[r²SCAN] Ca4SiN4 in P21/c: cell volume (Z = 4) = 534.6 Å³
[PET-MAD-S 1.6+D3(BJ) (machine-learned potential)] GeSiO4 in Cmmm: cell volume = 101.7 Å³, number of atoms in the cell = 12